Compound & Symmetry & System & Functional & Result \\
\hline
RbLiMoO4 & P31c & - & HSE06 & atomic volume 18.5 Å3/atom \\
Mg2HgS2Te & #8 & - & CAM-B3LYP & calculated minimum direct energy gap 4.622 eV \\
Ca3Pt3Al8 & C2/m & - & r2SCAN & atomic volume 18.6 Å3/atom \\
Cu3(PO4)2 & P-3m1 & - & r2SCAN & P–O nearest-neighbor distance 1.49 Å; Cu–O nearest-neighbor distance 2.01 Å \\
Ag2RuF6 & #12 & - & r2SCAN & crystallographic density Dx 5.40 g/cm^3 \\
Rb4CeU3Te8 & #166 & - & r2SCAN+rVV10 & effective mass of electrons 0.61 m_0 \\
Bi2In4S9 & #165 & Er_Bi center, at the chemical potential limit most favorable to the defect & r2SCAN with HSE06 band edges & formation energy in the +3 charge state with the Fermi level at the valence band maximum 0.75 eV; formation energy in the +2 charge state with the Fermi level at the valence band maximum 0.60 eV; formation energy in the 0 charge state with the Fermi level at the valence band maximum 0.05 eV; formation energy in the -1 charge state with the Fermi level at the valence band maximum 2.20 eV; formation energy in the -2 charge state with the Fermi level at the valence band maximum 4.42 eV \\
In2SbAs & #123 & - & PBEsol & density of states N(E) averaged over approximately EF ± 0.4 eV 0.548 states/eV per atom; highest Gamma-point phonon wavenumber of the calculated cell 160.6 cm^-1; E_mix (ref. InAs and InSb, both Fm-3m) 44.22 meV atom⁻¹ \\
Cu4P & I-42m & - & r2SCAN & width of the photon-energy range with hyperbolic dispersion 0.01 eV; average interband ε₂ between 800 and 2500 nm 20 \\
RaCrF6 & #12 & - & HSE06 & calculated band-gap energy 3.12 eV \\
Cs7O & #187 & - & r2SCAN & unscreened plasma frequency 1.63 eV; Fermi velocity vF (rms) 3.59 ×10⁵ m/s; product of resistivity and mean free path 69.6 ×10⁻¹⁶ Ω m²; ωp,min 1.62 eV; largest principal plasma frequency 1.64 eV; ρλ product along the best axis 69.5 ×10⁻¹⁶ Ω m² \\
FeAs2O4 & P42/mbc & - & r2SCAN+U shifted to the HSE06 gap & absorption threshold for vertical transitions at α = 1 μm⁻¹ 3.33 eV; calculated optical absorption onset relative to Eg 0.50 eV; absorption threshold for vertical transitions at α = 10 μm⁻¹ 4.54 eV; α_dir(589 nm) 0.00 per μm; ideal solar cell efficiency for a 0.5 μm thick absorber with direct absorption only 3.3 % \\
Sr2Ni2Sn2N & #12 & - & r2SCAN & bulk modulus B0 49 GPa \\
Ba6Pt2NBr3 & #12 & - & r2SCAN+rVV10 & atomic volume 33.0 Å3/atom \\
BaV2O6·H2O & #19 & - & SCAN, Reuss's bound, as under hydrostatic pressure & bulk modulus B0 32 GPa \\
Ti4WRu3 & #123 & - & r2SCAN+rVV10 & ΔHf -0.62 eV per atom \\
Ba6Se3SBr2 & #12 & - & r2SCAN+rVV10 & unscreened plasma frequency 3.23 eV; Fermi velocity vF (rms) 6.67 ×10⁵ m/s; product of resistivity and mean free path 32.3 ×10⁻¹⁶ Ω m²; ωp,min 2.97 eV; largest principal plasma frequency 3.41 eV; ρλ product along the best axis 29.7 ×10⁻¹⁶ Ω m² \\
K3Ca2F7 & I4/mmm & - & PBEsol & calculated minimum direct energy gap 6.101 eV \\
Ti3Co2Ga & #123 & - & r2SCAN & saturation magnetic polarisation Js 0.39 T; spin polarisation P(EF) 68 % \\
C20H38N2O8 & #2 & - & r2SCAN+rVV10 & elastic constant C45 -0.3 GPa; elastic constant C46 0.8 GPa; elastic constant C56 -0.9 GPa \\
CrCo2Ni6 & #69 & - & r2SCAN & magnetic moment 0.43 μ_B/atom \\
Zn2HfSnO6 & P21/c & - & r2SCAN & effective mass of electrons 0.29 m_0 \\
La3NiAlS7 & #173 & Al_Ni–Ni_Al double antisite, charge: 0 & r2SCAN & formation energy of a pair of neighbouring anti-site defects 1.29 eV \\
C8H18N12 & #2 & - & r2SCAN+rVV10 & atomic volume 8.4 Å3/atom \\